V2CoB2 (P4/mbm) was studied in DFT-r2SCAN, where its g(EF) equals 0.36 per eV per atom.
SrMgZrPt2 (No. 119) was studied in DFT-r2SCAN, where its g(EF) equals 0.75 per eV per atom.
SrCa2F (No. 227) was studied in r²SCAN+rVV10, where its g(EF) equals 0.41 per eV per atom.
Within DFT-r2SCAN, Ba2SrCa7 (No. 65) is found to have a g(EF) of 0.74 per eV per atom.
Within DFT-r2SCAN, PdPt2Ag (No. 123) is found to have a g(EF) of 0.94 per eV per atom.
Within DFT-r2SCAN, HfRh4Zn2Sn (No. 123) is found to have a g(EF) of 0.19 per eV per atom.
CaPtAl4 (No. 63) was studied in DFT-r2SCAN, where its g(EF) equals 0.28 per eV per atom.
Within r²SCAN+rVV10, Y8Sn3Te4Se (R-3m) is found to have a g(EF) of 0.25 per eV per atom.
Within DFT-r2SCAN, NiRh6Pt (No. 12) is found to have a g(EF) of 1.29 per eV per atom.
Zr3Ga5 (No. 63) was studied in DFT-r2SCAN, where its g(EF) equals 0.34 per eV per atom.
Within DFT-r2SCAN, Ca2CuAg (Amm2) is found to have a g(EF) of 0.56 per eV per atom.
SrSn2 (No. 164) was studied in DFT-r2SCAN, where its g(EF) equals 0.087 per eV per atom.